Computed values

W$_5$Nb$_4$ in C2/m, no. 12 was studied in HSE06, where its unit-cell volume (18 atoms) equals 298.2 Å³.
Y$_4$PdPt$_2$ in R$\bar{3}$m, no. 166 was studied in r2SCAN, where its unit-cell volume (hexagonal axes, 21 atoms) equals 497.5 Å³ and its volume per atom equals 23.69 Å³.